Crystal & Space group & System & Theory & Remark & Net magnetic moment [μB/atom] & observed \\
\hline
KPt7(CN)15 & No. 5 & - & r2SCAN meta-GGA & - & 0.00 & - \\
K35F39 & No. 139 & - & r2SCAN+rVV10 & - & 0.00 & - \\
CaAl2S4 & Fd-3m & - & r2SCAN+rVV10 & - & 0.00 & - \\
VF4 & No. 109 & - & r2SCAN+U & - & 0.20 & - \\
HfNiSn & P-62c & - & DFT (PBE) & - & 0.00 & - \\
Zr2CoAs2 & P63/mmc & - & r2SCAN meta-GGA & - & 0.00 & - \\
NiO2 & No. 58 & - & r2SCAN+U & - & 0.00 & - \\
NiVReO7 & No. 146 & - & r2SCAN+U & the magnetic order is undecided & 0.20 & - \\
LaPtCu4 & No. 216 & - & r2SCAN meta-GGA & - & 0.00 & - \\
Li2MgPd & No. 225 & - & r2SCAN meta-GGA & - & 0.00 & - \\
SrScCl5 & P-1 & - & r2SCAN meta-GGA & - & 0.00 & - \\
Y2Hf4O11 & No. 8 & - & DFT (PBE) & - & 0.00 & - \\
Y2O2(CN2) & No. 164 & - & r2SCAN meta-GGA & - & 0.00 & - \\
NiFe2F6 & No. 12 & - & r2SCAN+U & - & 0.00 & - \\
Fe6NiRh & I4/mmm & - & r2SCAN meta-GGA & - & 2.38 & - \\
Fe2O3 & No. 167 & -3% (0001) biaxial strain & DFT-LDA & - & 0.40 & unstrained Fe2O3 (α (hematite), R-3c): saturation moment per atom = 0.002 μB (in a saturating field, along perpendicular to [111], weak ferromagnetic moment of canted antiferromagnet) \\
K2ZrS3 & No. 15 & - & r2SCAN+rVV10 & - & 0.00 & - \\
NaLi2Pd4H & No. 107 & - & r2SCAN meta-GGA & - & 0.00 & - \\
CuIn2P5 & No. 82 & - & r2SCAN meta-GGA & - & 0.00 & - \\
Mg3Ir & No. 194 & - & r2SCAN meta-GGA & - & 0.00 & - \\
CaNH & Pnma & - & r2SCAN meta-GGA & - & 0.00 & - \\
2H-MoTe2 & P63/mmc & - & vdW-DF-cx & - & 0.00 & - \\
NaYF4 & P3 & - & r2SCAN+rVV10 & - & 0.00 & - \\
Li2Pt2Sn & No. 156 & - & r2SCAN meta-GGA & - & 0.00 & - \\
AuAlO2 & No. 88 & - & r2SCAN+rVV10 & - & 0.00 & - \\
RbC2O2 & No. 139 & - & r2SCAN meta-GGA & - & 0.00 & - \\
USi & No. 62 & - & r2SCAN meta-GGA & - & 0.00 & - \\
TaIrSi & No. 216 & - & r2SCAN meta-GGA & - & 0.00 & - \\
LiPdBe & No. 129 & - & DFT (PBEsol) & - & 0.00 & - \\
LiMnO(SO4) & No. 2 & - & r2SCAN+U & - & 0.00 & - \\
LuCuSi & No. 186 & - & r2SCAN meta-GGA & - & 0.00 & - \\
AgGeI3 & P6322 & - & r2SCAN+rVV10 & - & 0.00 & - \\